formula	space group	theory	remark	highest phonon wavenumber at q = 0 (without LO–TO splitting) [cm^-1]
CsTmCdTe3	Cmcm	r²SCAN+rVV10	without LO-TO splitting	172
BiCu2O2(AsO4)	Pnma	r2SCAN	without LO-TO splitting	871
LaCoSi	I41md	PBEsol	without LO-TO splitting	334
YZn2	P-62m	HSE06	without LO-TO splitting	182